At the PBEsol+SOC level, WCo2Ni (P4/mmm, no. 123) (remark: doubtful: the average over energy may be far from the value at the Fermi level itself, and can even change the other way) shows a DOS within ~0.2 eV of EF of 0.542 states/eV per atom.

According to DFT-LDA, Cd3Sn2Se2Te3 (C2/m, no. 12) (fixed Pb3Sn2Se2Te3 cell) has a DOS within ~0.2 eV of EF of 0.113 states/eV per atom.

According to LDA (VWN), MgZrCuAg (F-43m, no. 216) has a DOS within ~0.2 eV of EF of 0.500 states/eV per atom and an average electron speed at the Fermi level of 4.575 10⁵ m/s.

At the HISS level, the (0001) surface of TaRh3 (P63/mmc) (11.0 Å film) shows a DOS within ~0.2 eV of EF of 0.950 states/eV per atom.

According to HSE06 hybrid DFT, BaSr2Ca3 (P4/mmm, no. 123) ((100)-plane biaxial strain: +2%, cell clamped out of plane) has a DOS within ~0.2 eV of EF of 1.219 states/eV per atom, a strain energy per atom of 3.153 meV per atom and a ⟨σ∥⟩ (tension positive) of 0.434 GPa.

At the r2SCAN meta-GGA level, MgCu2WN4 (I-42m, no. 121) (+1.5% uniaxial strain parallel to [100]) shows a DOS within ~0.2 eV of EF of 0.661 states/eV per atom, a strain energy per atom of 0.748 meV per atom and a uniaxial stress σ (positive in tension) of 1.313 GPa.

According to N12, La2Cu2Ga (P4/mbm, no. 127) has a DOS within ~0.2 eV of EF of 0.769 states/eV per atom.

At the r2SCAN+D3(BJ)-ATM level, VWP2 (Imm2) shows a DOS within ~0.2 eV of EF of 0.475 states/eV per atom, an average electron speed at the Fermi level of 4.141 10⁵ m/s, a direction-averaged Drude plasma frequency of 4.187 eV and a bulk resistivity × MFP, directional mean of 12.94 10⁻¹⁶ Ω m².